compound & symmetry & theory & remark & result \\
\hline
La$_{2}$V$_{5}$Sb$_{3}$ & P4mm & r²SCAN+rVV10 & - & cell volume 224.0 Å³; number of atoms in the cell 10 \\
ordered Sn$_{0.125}$Ge$_{0.75}$Si$_{0.125}$ & Cm & DFT-LDA & - & cell volume 377.2 Å³; number of atoms in the cell 16 \\
Cs$_{3}$TaSe$_{4}$ & I$\bar{4}$2m & PET-OMat-S (machine-learned potential) & - & cell volume (Z = 2) 836.5 Å³; volume per atom 52.28 Å³ \\
AuBa$_2$N & Cmcm & r²SCAN & - & cell volume 438.4 Å³; number of atoms in the cell 16 \\
Y2CoGa & P4/mmm & r²SCAN & - & cell volume 85.40 Å³; number of atoms in the cell 4; volume per atom 21.35 Å³ \\
Y11W12SbO48 & P1 & r²SCAN+U & - & cell volume 941.0 Å³; number of formula units Z 1; volume per atom 13.07 Å³ \\
MoP$_{2}$ & C2/m & SevenNet-l3i5 (machine-learned potential) & - & cell volume (Z = 4) 178.3 Å³ \\
Al$_{3}$As$_{2}$Bi & Imm2 & GGA-PBEsol & - & cell volume 306.2 Å³; number of formula units Z 2 \\
NaGaSi$_{2}$N$_{4}$ & I$\bar{4}$ & r²SCAN+rVV10 & - & cell volume (16 atoms) 168.3 Å³ \\
PtPdNi$_{2}$Ge$_{4}$ & Pm & GGA-PBEsol & - & cell volume 116.8 Å³; number of atoms in the cell 8 \\
La$_{2}$Th & Immm & r²SCAN & - & cell volume 208.6 Å³; number of atoms in the cell 6 \\
ordered TiS$_{0.25}$Se$_{1.75}$ & P3m1 & GFN1-xTB (tight binding) & doubtful: it relaxed to a cell whose proportions differ from the given one's by over 8% & cell volume (12 atoms) 228.2 Å³; volume per atom 19.02 Å³ \\
Mg$_{3}$In$_{2}$Se$_{6}$ & R3 & r²SCAN+rVV10 & - & cell volume (hexagonal axes) 913.4 Å³; number of formula units Z 3 \\
AuF$_6$Y & C2/c & r²SCAN & - & cell volume 500.2 Å³; number of formula units Z 4 \\
Na$_{2}$ThP$_{2}$ & P$\bar{3}$m1 & GGA-PBEsol & - & cell volume (Z = 1) 120.1 Å³ \\
Bi$_{2}$Sn$_{2}$Te$_{3}$ & R$\bar{3}$m & r²SCAN+rVV10 & - & cell volume (hexagonal axes) 683.3 Å³; number of atoms in the cell 21 \\